Computed values

[DFT (r2SCAN)] ordered MgIn₂.₅Ga₀.₅ [Cmcm, No. 63]: average QTAIM charge of Mg = 1.45 e, average QTAIM charge of In = -0.32 e, average QTAIM charge of Ga = -1.29 e
[DFT (r2SCAN)] B2 YIn [Pm3̄m, No. 221], (110) face, outermost layer YIn, subsurface YIn: γ_surf = 0.93 J m⁻²
[DFT (r2SCAN)] InGa₂Si [Pmmm, No. 47], in the unit cell of InGa₂Al: Drude ħω_p (rms average over x, y and z) = 9.556 eV, ⟨ρλ⟩ (orientational average) = 7.447 10⁻¹⁶ Ω m²
[GLLB-SC] ordered MoS₀.₇₅Te₁.₂₅ [Cm, No. 8]: electron effective mass = 0.84 m_0
[r2SCAN and r2SCAN+rVV10] C₅H₄MgN₂O₅ [P2₁, No. 4] (remark: signs depend on the cell's orientation): electronic contribution to the Pockels coefficient r63 = -0.60 pm/V, electronic contribution to the Pockels coefficient r52 = -0.50 pm/V, electronic contribution to the Pockels coefficient r41 = -0.70 pm/V, electronic contribution to the Pockels coefficient r22 = 0.44 pm/V, electronic contribution to the Pockels coefficient r43 = 0.71 pm/V, electronic contribution to the Pockels coefficient r32 = 0.56 pm/V
[optB86b-vdW] Be₂PdBr₄Cl₂ [C2/m, No. 12]: mass density = 3.71 g/cc, ΔE vs. competing phases = 20 meV/atom
[DFT (r2SCAN)] Ba₂ZnB₆O₁₂ [P1̄, No. 2]: electron–LO-phonon coupling constant αe = 3.28, electron-polaron binding energy Eb = 166 meV, electron-polaron mass m_pol = 1.3 m_0, dimensionless Fröhlich hole–phonon coupling constant = 7.87, average energy of the polar longitudinal-optic modes = 48 meV
[DFT (r2SCAN)] Ba4IrSn [C2/c]: μ0M = 0.041 T, degree of spin polarisation at the Fermi energy = 22 %
[r2SCAN+rVV10 with HSE06 band edges] O1-nickel dioxide, F replacing O: (+/0) thermodynamic transition level above the valence band edge = 1.47 eV, (+/0) thermodynamic transition level below the conduction band edge = 1.01 eV, (0/-) thermodynamic transition level above the valence band edge = 1.90 eV, (0/-) thermodynamic transition level below the conduction band edge = 0.58 eV
[r2SCAN+U] MnGe2F6 [C2/c]: μ0M = 0.43 T
[DFT (r2SCAN)] Mg₂Ir₃P [R3̄m, No. 166]: shear modulus = 87.5 GPa, Young's modulus = 229 GPa, Poisson's ratio ν = 0.31, mass density = 12 g/cc, hydrostatic bulk modulus = 198 GPa, A^U = 0.57
[r2SCAN+rVV10] I41md TaP(001) on P-4m2 InGaP2(100) [zincblende (110)]: minimum interfacial distance = 2.50 Å
[hybrid DFT (HSE06)] scheelite-type neodymium(III) arsenate, CB electrons: maximum power factor divided by relaxation time at 300 K = 24 ×10¹⁰ W/(m K² s), maximum power factor divided by relaxation time at 600 K = 55 ×10¹⁰ W/(m K² s), maximum power factor divided by relaxation time at 900 K = 77 ×10¹⁰ W/(m K² s)
[r2SCAN+rVV10] TlErS₂(0001) [R3̄m]/AlInN₂(110) [Pmc2₁] [wurtzite (10-10)] junction: work of separation per unit area = 0.408 J m⁻², minimum interfacial distance = 2.67 Å, interface dipole Δ = -0.680 eV
[DFT (r2SCAN)] CaNi₂Al₉ [P6/mmm, No. 191]: shear modulus = 53.7 GPa, Young's modulus = 134 GPa, Poisson's ratio ν = 0.25, mass density = 3.23 g/cc, hydrostatic bulk modulus = 89.0 GPa, A^U = 0.11
[DFT (r2SCAN)] Ti4CrGa3 [I4/mmm]: unscreened plasma energy of the conduction electrons = 2.53 eV, minimum unscreened plasma energy over polarizations = 2.31 eV, energy of the lowest plasmon mode = 17.38 eV, fraction of incident sunlight absorbed by an opaque specimen = 44 %, visible light transmittance of a 10 nm film = 16 %, bandwidth of hyperbolic dispersion = 0.00 eV